Simulation summary

ScNbAs in Pnma / r²SCAN / plasma frequency 2.91 eV / rms Fermi velocity 3.77 ×10⁵ m/s / resistivity times mean free path 22.4 ×10⁻¹⁶ Ω m² / lowest plasma frequency 2.30 eV / highest plasma frequency 3.42 eV / resistivity times mean free path along best axis 15.4 ×10⁻¹⁶ Ω m²
UNiGa5 in P4/mmm, tetragonal / r²SCAN / plasma frequency 3.67 eV / rms Fermi velocity 4.27 ×10⁵ m/s / resistivity times mean free path 20.3 ×10⁻¹⁶ Ω m² / lowest plasma frequency 2.19 eV / highest plasma frequency 4.22 eV / resistivity times mean free path along best axis 16.9 ×10⁻¹⁶ Ω m²